First-principles data

1. potassium technetium phosphide (KTcP) (P4/nmm): r²SCAN+rVV10 mean atomic volume 26.8 A^3/atom
2. Ca3Rh2Sb3 (Cmcm): r²SCAN mean atomic volume 23.8 A^3/atom